[r2SCAN with spin–orbit coupling] As1 S1 Se1 [P21], valence-band holes (remark: The undoped crystal's own electrons and holes change the coefficient by 10 μV/K or more up to 10¹⁸ per cm³ at 900 K, and the second set's often at heavier doping and lower temperature too. Those values hang on the gap, and on giving electrons and holes the same relaxation time. r2SCAN usually makes a gap too narrow. HSE06 gives these bands a gap of 1.90 eV): S (900 K, doping 1e+18 cm⁻³) = 703 μV K⁻¹, S (900 K, doping 1e+19 cm⁻³) = 516 μV K⁻¹, S (900 K, doping 1e+20 cm⁻³) = 320 μV K⁻¹, S (900 K, doping 1e+21 cm⁻³) = 136 μV K⁻¹
[r2SCAN+U with spin–orbit coupling] Sr2CoNbO6 [Fm-3m], electrons: S (900 K, doping 1e+18 cm⁻³) = -754 μV K⁻¹, S (900 K, doping 1e+19 cm⁻³) = -556 μV K⁻¹, S (900 K, doping 1e+20 cm⁻³) = -358 μV K⁻¹, S (900 K, doping 1e+21 cm⁻³) = -162 μV K⁻¹